Simulation summary

Co₃Si₂ (space group R3̄m, #166)
functional: HSE06
remark: another spin order may be lower
net moment: 3.99 μB/formula unit

NiSnO3 (space group Pmn21)
functional: r²SCAN+U+rVV10
total magnetic moment: 0.00 μB per formula unit

NbMn₂ (space group P6₃/mmc, #194)
functional: r²SCANh
remark: in its own antiferromagnetic order
net moment: 0.00 μB per formula unit

Ba₂Al₂Br (space group P6₃/mmc, #194)
functional: r²SCAN+rVV10
total magnetic moment: 0.00 μB per formula unit

Na₄SbO₅ (space group I4, #79)
functional: r2SCAN
total magnetic moment: 1.0 μB per formula unit

Ti₃CS (space group P6₃mc, #186)
functional: r2SCAN
total spin moment per formula unit: 0.00 μB

ErYGaCd (space group F-43m)
functional: PBEsol
remark: another spin order may be lower
magnetic moment: 2.49 μB/formula unit

LiLuPb (space group Pnma, #62)
functional: r2SCAN
net moment: 0.00 μB/formula unit

LaRuCdH₆ (space group F4̄3m, #216)
functional: r2SCAN
remark: the magnetic order is undecided
net moment per formula unit: 0.6 μB

MoSi31 (space group Cm)
functional: r2SCAN
remark: the magnetic order is undecided
magnetic moment per formula unit: 2.00 μB

K2CdNp3O12 (space group P-1)
functional: r²SCAN+U
net magnetic moment per formula unit: 1.00 μB

LiAsF₆ (space group R3̄, #148)
functional: r²SCAN+rVV10
total spin moment per formula unit: 0.00 μB